AlPt₅Hf [#123]
functional: r²SCAN
unit cell volume: 112.9 Å³
number of formula units Z: 1